D023 hafnium trialuminide in I4/mmm, tetragonal by GGA-PBE (remark: doubtful: it relaxed to a cell whose proportions differ from the given one's by over 8%) → unit-cell volume (16 atoms) 276.0 Å³
intermetallic Mg2AgAu in Fm-3m, cubic by r²SCAN → cell volume 282.4 Å³, number of formula units Z 4
lanthanum oxide bromide in P4/nmm, tetragonal by r2SCANh → conventional cell volume 130.7 Å³, number of atoms in the cell 6
CoAl in P213 by HSE → unit cell volume (Z = 4) 93.23 Å³, volume per atom 11.65 Å³
cubic BaFeO3 in Pm-3m by r²SCAN → unit cell volume (5 atoms) 61.15 Å³
intermetallic LaGa2 in P6/mmm, hexagonal by GGA-PBE → volume of the conventional unit cell (3 atoms) 72.48 Å³, volume per atom 24.16 Å³
Tl2PdI2Cl4 in C2/m, monoclinic by r2SCAN+rVV10 → cell volume V (Z = 2) 532.1 Å³, volume per atom 29.56 Å³
BaMgBO3F in P-6, hexagonal by MS1 → unit-cell volume 95.47 Å³, number of atoms in the cell 7
PbGe3 in R-3m by r²SCAN → unit cell volume (hexagonal axes) 653.8 Å³, number of formula units Z 6
MgFeVMo3O14 in P21, monoclinic by r2SCAN+U → conventional cell volume (40 atoms) 589.6 Å³, volume per atom 14.74 Å³
CsS3I in R3m, rhombohedral by r²SCAN → unit-cell volume (hexagonal axes) 503.1 Å³, number of formula units Z 3
cristobalite-type germanium oxide in P41212, tetragonal by PET-OMat-S (machine-learned potential) → cell volume 188.9 Å³, number of formula units Z 4